compound, symmetry, system, functional, result
NiAuBi₃, "P2₁/m, No. 11", applied [010]–[001] shear of +4.5%, MACE-MPA-0 (machine-learned potential), lowest optical-branch frequency at the BZ center (negative for an imaginary mode) 29.64 cm-1
RhCu2Al4, I4/mmm, -, PBEsol, lowest optical-branch frequency at the BZ center (negative for an imaginary mode) 52.66 cm-1; basal-plane resistivity due to electron-phonon scattering at 300 K 13.19 μΩ-cm; phonon resistivity ρph parallel to c at T = 300 K 12.40 μΩ-cm; total EPC strength λ 0.423; electron mean free path at 300 K 9.535 nm
La₄BiTe₃, "Cmmm, No. 65", -, HSE06, lowest optical-branch frequency at the BZ center (negative for an imaginary mode) 47.97 cm-1
Zn₂ScPN₄, "I4̄, No. 82", -, MACE-MPA-0 (machine-learned potential), lowest optical-branch frequency at the BZ center (negative for an imaginary mode) 144.3 cm-1
W, P6/mmm, -, LDA, lowest optical-branch frequency at the BZ center (negative for an imaginary mode) -200.4 cm-1
PtSe, R3m, +3% biaxial strain in the (0001) plane, PET-OMAD-S (machine-learned potential), lowest optical-branch frequency at the BZ center (negative for an imaginary mode) 71.83 cm-1
triclinic CaGe₂O₅, -, -, HSE06, lowest optical-branch frequency at the BZ center (negative for an imaginary mode) 92.05 cm-1
NaLuP₂O₆, "R3, No. 146", -, r2SCAN, lowest optical-branch frequency at the BZ center (negative for an imaginary mode) 101.8 cm-1; mean high-frequency relative permittivity 3.482; zero-frequency electronic refractive index (directional average) 1.866
Ba₂Hg₃Ga, "Pmm2, No. 25", -, HISS, lowest optical-branch frequency at the BZ center (negative for an imaginary mode) 46.44 cm-1
Nb₉Cu, "Cmmm, No. 65", -, PET-OMat-S (machine-learned potential), lowest optical-branch frequency at the BZ center (negative for an imaginary mode) 22.32 cm-1
Ca₂AgZn₃, "R3̄m, No. 166", -, MACE-MPA-0 (machine-learned potential), lowest optical-branch frequency at the BZ center (negative for an imaginary mode) 78.31 cm-1
Ag₂HgSiOTe₃, "Cm, No. 8", -, HSE06, lowest optical-branch frequency at the BZ center (negative for an imaginary mode) 21.98 cm-1
Sn2Ge2S3Se, Cm, -2% biaxial strain in the (001) plane, PET-OMat-S (machine-learned potential), lowest optical-branch frequency at the BZ center (negative for an imaginary mode) 56.60 cm-1
ScLaInSn, F-43m, -, r2SCAN, lowest optical-branch frequency at the BZ center (negative for an imaginary mode) 108.6 cm-1
BaSrO2, P-6m2, +1% uniaxial strain along [11-20], PBEsol, lowest optical-branch frequency at the BZ center (negative for an imaginary mode) 97.33 cm-1; mean high-frequency relative permittivity 4.367; zero-frequency electronic refractive index (directional average) 2.090
MgHgTe2, Pmn21, at 3 GPa, r2SCAN, lowest optical-branch frequency at the BZ center (negative for an imaginary mode) 13.44 cm-1